DFT results

crystal	symmetry	case	method	remark	calculated energy band gap [eV]
tetragonal Pt<sub>2</sub>MnHf	P4/mmm	-	r2SCAN meta-GGA	-	0.0
orthorhombic AlNa<sub>2</sub>KO<sub>3</sub>	Pnma	-	HSE06 hybrid DFT	-	4.8
monoclinic V<sub>3</sub>TiO<sub>9</sub>	Cc	-	r²SCAN+U	-	0.3
tetragonal TaNa<sub>3</sub>Se<sub>4</sub>	I-42m	in the Na<sub>3</sub>TaS<sub>4</sub> lattice	DFT (PBEsol)	-	2.2
TiTa3C2P2	P3m1	on the lattice of TiV3C2P2	HSE06 hybrid DFT	-	0.0
rhombohedral Ba<sub>3</sub>InB<sub>3</sub>O<sub>9</sub>	R-3	-	HSE06 hybrid DFT	-	5.5
RbBrF2	R-3m	-	HSE06 hybrid DFT	-	4.6
tetragonal CrZnSi<sub>4</sub>O<sub>10</sub>	P4/ncc	-	r2SCAN meta-GGA	-	2.6
hexagonal AlTa<sub>2</sub>HfC<sub>2</sub>	P6<sub>3</sub>/mmc	-	r2SCAN meta-GGA	-	0.0
Cs3HF2	P-3m1	-	rev-vdW-DF2	-	3.1
TiTaW2	F-43m	(110) surface, 4.5 Å film	HSE06 hybrid DFT	-	0.0
rhombohedral HfTb<sub>3</sub>K<sub>3</sub>S<sub>8</sub>	R-3m	-	HSE06 hybrid DFT	4f levels left out	2.8